Pb4MnSn11Te16 (Cm, No. 8) / r²SCAN+rVV10 / unit-cell volume (64 atoms) 2053 Å³
SnPt2SeS2 (C2/m, No. 12) / hybrid DFT (HSE06) / unit-cell volume (24 atoms) 516.6 Å³
Sc6As4TeS (C2/m, No. 12) / PET-MAD-S 1.6 (machine-learned potential) / unit-cell volume 500.0 Å³ / number of formula units Z 2
Mn5Al2 (R-3m, No. 166) / hybrid DFT (HSE06) (remark: doubtful) / unit-cell volume (hexagonal axes, 21 atoms) 340.5 Å³
Cd2ZnSSe2 (Cmc21, No. 36) / Stillinger-Weber (force field) / unit-cell volume 598.7 Å³ / number of formula units Z 4
NaLiSe2 (P63/mmc, No. 194) / DFT-PBEsol / unit-cell volume (8 atoms) 178.0 Å³
Ca3TaN3 (Cmcm, No. 63) / DFT-PBEsol / unit-cell volume 467.5 Å³ / number of atoms in the cell 28
HfV2C2 (Immm, No. 71) / HISS+SOC / unit-cell volume 117.2 Å³ / number of formula units Z 2 / volume per atom 11.72 Å³
Y2SbTe2S (P-3m1, No. 164) / DFT (LDA) / unit-cell volume 155.3 Å³ / number of atoms in the cell 6 / volume per atom 25.88 Å³
AgGeSbSe3 (Cc, No. 9) / DFT (r2SCAN) / unit-cell volume 615.4 Å³ / number of atoms in the cell 24
AgGaSiO5 (P1, No. 1) / DFT (r2SCAN) / unit-cell volume 841.6 Å³ / number of atoms in the cell 64
HfCu6Ga4Al2 (Immm, No. 71) / DFT-PBEsol / unit-cell volume (Z = 2) 355.2 Å³ / volume per atom 13.66 Å³
(CH6N3)(BF4) (R3m, No. 160) / r²SCAN+rVV10 / unit-cell volume (hexagonal axes, 45 atoms) 387.0 Å³
EuCd2Sb2 (P-3m1, No. 164) / DFT (r2SCAN) / unit-cell volume 149.4 Å³ / number of atoms in the cell 5 / volume per atom 29.88 Å³
ScSe (P63/mmc) / DFT (r2SCAN) / unit-cell volume 82.64 Å³ / number of formula units Z 2 / volume per atom 20.66 Å³
ErV6Sn6 (Cmcm) / DFT-PBE / unit-cell volume (52 atoms) 969.3 Å³ / volume per atom 18.64 Å³